crystal  symmetry  case  functional  result  lab value
K2MgU2Se6  C2/m  -  hybrid DFT (HSE06)  calculated minimum direct band gap 2.04 eV  -
C4H12N2O9SU  C2/m  -  r2SCAN+rVV10  average volume per atom 10.1 A^3/atom  -
BaYCuCoO5  P4/nmm  -  r2SCAN+U shifted to the HSE06 gap  refractive index extrapolated to infinite wavelength 2.32; electronic dielectric constant 5.39; index of refraction at 589 nm 2.52; long-wavelength birefringence 0.066; birefringence at a wavelength of 589 nm 0.109; photon energy at which the direct absorption coefficient reaches 1 μm⁻¹ 2.81 eV  -
CsKLi2Te2  P4mm  -  MACE-MPA-0 (machine-learned potential)  elastic constant C44 8.99 GPa; νH 0.220; aggregate compressional wave velocity VP 2.825 km/s; polycrystalline shear wave velocity 1.692 km/s; Debye temperature derived from elastic moduli 171.8 K  -
Mn3Ir  P4/mmm  -  DFT (r2SCAN)  ΔHf -0.27 eV per atom  -
Bi4S3  R-3m  -  rVV10  density of electronic states g(E) within roughly 0.4 eV on either side of the Fermi level 0.185 states/eV per atom  -
BaZrO3  I4/mcm  -  DFT (r2SCAN)  lowest zone-centre optic mode frequency (negative when imaginary) 24.80 cm⁻¹; average high-frequency dielectric constant 4.484; polarization-averaged long-wavelength refractive index 2.118; birefringence n∥ − n⊥ relative to the optic axis 0.002  BaZrO3 (Pm-3m): electronic permittivity 4
Ca8Cd3Ag  P422  on the lattice of Ca8Zn3Ag  hybrid DFT (HSE06)  density of electronic states g(E) within roughly 0.4 eV on either side of the Fermi level 0.639 states/eV per atom  -
(NH4)2NaAlF6  Fm-3m  -  DFT (r2SCAN)  N–H nearest-neighbor distance 1.02 angstrom; Al–F nearest-neighbor distance 1.81 angstrom; Na–F nearest-neighbor distance 2.37 angstrom  -
orthorhombic CaGeO3 perovskite  -  Ge monovacancy  r2SCAN with HSE06 band edges  number of unpaired electrons in the -3 charge state 1; number of unpaired electrons in the -4 charge state 0.00  -
B-type Sc2O3  C2/m  (100) surface plane, top layer half a plane of O, then ScO  DFT (r2SCAN)  calculated electronic band gap of the surface 3.82 eV  -
BaMoSbO6  P312  -  DFT (PBEsol)  lowest zone-centre optic mode frequency (negative when imaginary) 82.42 cm⁻¹  -